First-principles data

We ran r2SCAN with dielectric-dependent hybrid r2SCAN band edges on the HfO₂–4H-SiC(0001) interface (remark: a learned potential made the glass; this method failed its lab check) and found that its hole barrier height is 2.28 eV and its barrier from the valence band of 4H-SiC to the conduction band of HfO₂ is 4.01 eV. In the lab, the interface of SiC with HfO2 (amorphous) shows a valence band offset of 1.74 eV (in size, film, approximate).
We ran r²SCAN on Cu2Al2TeSe3 [C2] and found that its unsigned quadrupole coupling constant (QCC) of Al is 0.561 MHz, its highest ν_NQR(Al) is 0.151 MHz, its principal component of the electric field gradient at the tellurium site is -18.4 ×10²¹ V/m² and its asymmetry parameter η of the Te EFG tensor is 0.82.